DFT results

Mn5NiCo4 (space group P4/mmm) by r2SCAN (remark: another spin order may be lower) → total magnetic moment 21.16 μB per formula unit
Hf$_2$VSe$_6$ (space group #162) by r2SCAN+rVV10 (remark: another spin order may be lower) → total magnetic moment 1.15 μB per formula unit
GdCuCd (space group P-62m) by r2SCAN (remark: another spin order may be lower) → total magnetic moment 7.66 μB per formula unit
V$_2$SiO$_5$ (space group #141) by r2SCAN → total magnetic moment 0.00 μB per formula unit
ZnRu$_2$Mn (space group #225) by r2SCAN (remark: not the ground state; doubtful) → total magnetic moment 1.99 μB per formula unit
Ca$_3$Ba$_3$Li$_8$Si$_4$N$_{12}$ (space group #12) by r2SCAN+rVV10 → total magnetic moment 0.00 μB per formula unit
Ca3La3Ge4 (space group Amm2) by r2SCAN → total magnetic moment 0.00 μB per formula unit
Y3SiTe6 (space group P-1) by r2SCAN+rVV10 → total magnetic moment 0.00 μB per formula unit